Simulation summary

Compound; Theory; n-type SBH [eV]
RuAl(110) on top of Sr-ended SrZrO3(101); r²SCAN+rVV10 with HSE06 band edges; 1.75